Computed values

Crystal, Space group, Functional, Result
Rb₆HCl₅, "C2/m, monoclinic", r2SCAN+SOC, valence spin splitting 0.00 meV; valence spin splitting coefficient α 0.00 eV Å; conduction spin splitting 0.00 meV; conduction spin splitting coefficient α 0.00 eV Å
BeInAlS₄, "I4̄, tetragonal", r2SCAN+SOC, valence spin splitting 0.00 meV; conduction spin splitting 0.00 meV
Zn₃As₂O₆ (zinc orthoarsenite), "Pbam, orthorhombic", r2SCAN+SOC, valence spin splitting 0.00 meV; valence spin splitting coefficient α 0.00 eV Å; conduction spin splitting 0.00 meV; conduction spin splitting coefficient α 0.00 eV Å
C₆H₈Li₂O₄, "P1̄, triclinic", r2SCAN+SOC, valence spin splitting 0.00 meV; valence spin splitting coefficient α 0.00 eV Å; conduction spin splitting 0.00 meV; conduction spin splitting coefficient α 0.00 eV Å